Calculated properties

Compound	Symmetry	Theory	Remark	Result
AlMn3	Fm-3m	r²SCAN+SOC	not the ground state; doubtful	total magnetic moment 9.79 μB per formula unit
Ni3O8	R-3	DFT-r2SCAN	-	net moment per formula unit 4.00 μB
ThCBr	P21/c	r²SCAN+rVV10	-	magnetic moment 0.00 μB/formula unit
ReMoO6	Pn-3	r²SCAN+U	-	total spin moment 0.00 μB per formula unit
Bi2AuLu3Tm3	P-62m	DFT-r2SCAN	4f moments left out	net moment per formula unit 4.24 μB
Cs2AlH5	P4/mmm	DFT-r2SCAN	-	total spin moment 0.00 μB per formula unit
ZnRhMn	P4/mmm	DFT-r2SCAN	-	magnetic moment 0.00 μB per formula unit
Ni2NaO4	I41/amd	DFT-r2SCAN	the magnetic order is undecided	magnetic moment 1.00 μB/formula unit
Fe2Rh8Zn2Sn3Pb	I4/mmm	DFT-r2SCAN	another spin order may be lower	total magnetization 8.41 μB per formula unit
PbBr2 (lead bromide)	R-3m	vdW-DF-cx	-	net moment 0.00 μB/formula unit
Ni3Th	Immm	r²SCAN+rVV10	the magnetic order is undecided	net moment per formula unit 0.33 μB
SrSn3Sb4	Pnma	r²SCAN+rVV10	-	total spin moment 0.00 μB/formula unit
NpPd3Si2	Imma	DFT-PBE	-	magnetic moment 4.6 μB per formula unit
GaAlAs2	Pca21	r²SCAN+rVV10	-	magnetic moment 0.00 μB per formula unit
Zn2Cu9Sr	I41/amd	DFT-r2SCAN	-	total magnetic moment per formula unit 0.00 μB
B2 ZnRh	-	MS2	-	net magnetic moment 0.00 μB/formula unit